DFT results

Formula, Symmetry, Case, Theory, Remark, Substitution energy E_sub [eV]
CaPt2O4, P42/mmc, "Cu substituting for Pt, 1 in 8", r2SCAN+rVV10, -, 0.0
VTa4NbC6, P3m1, "Ti_V center, 1 of 4 replaced", r2SCAN, -, -1.3
montroydite (mercury(II) oxide), -, "Bi_Hg center, 1 of 16 replaced", rVV10, -, -1.1
Mg6YAg4, P-6m2, "Li_Mg center (13-fold site), 1 of 18 replaced", SevenNet-l3i5 (machine-learned potential), -, 0.0
RuCd2C6N6, P-31m, "Se_N center, 1 of 18 replaced", AM05, doubtful: it includes the strain energy of another functional's geometry, 3.2
211 MAX phase Nb2AlC, -, "Bi substituting for Al, sublattice concentration 1/8", PET-MAD-S 1.6 (machine-learned potential), -, 1.3
LaIrO4, P21/c, "Co_Ir center, 1 of 4 replaced", vdW-DF-cx, doubtful: it includes the strain energy of another functional's geometry, 0.1
NaCl-type gallium(III) nitride, -, "substitutional vanadium on the gallium site, 1 of 16 replaced", r2SCAN, "doubtful: the run may have ended in a false, metastable or unconverged electronic or spin state", -1.2
Zr3Mo3N4, R32, "Ta substituting for Zr, 1 in 12", OFR2, doubtful: it includes the strain energy of another functional's geometry, 1.1
Y6AsSe5, C2/m, "Cl substituting for Se (site 2 of 3), 1 in 15", BEEF-vdW, doubtful: it includes the strain energy of another functional's geometry, 1.1
A15 Mo3Sn, Pm-3n, "Ga substituting for Sn, 1 in 8", SevenNet-0 (machine-learned potential), -, -0.7
Si7C2Ge5, C2, "Sn_Si center (site 4 of 4), 1 of 21 replaced", MACE-MPA-0 (machine-learned potential), -, 0.3
Mg7Sn, I4/mmm, "In substituting for Sn, 1 in 9", r2SCAN, -, 0.1
Pt7Cu, Fm-3m, "Pb_Cu center, 1 of 4 replaced", HSE06, doubtful, 0.1
Y2Pd6P3, P31m, "As substituting for P, 1 in 9", HSE06, -, 0.4
molybdenum(VI) dichloride dioxide, -, "F_O center (site 2 of 2) in a sheet, 1 of 8 replaced", N12, doubtful: it includes the strain energy of another functional's geometry, -0.8